Calculated properties

## V2GeC (P63/mmc, No. 194)
rev-vdW-DF2 results
formation energy: -0.54 eV/atom